Computed values

CoCu (P2/m) was studied in PBEsol (remark: another spin order may be lower), where its net moment per formula unit equals 1.54 μB.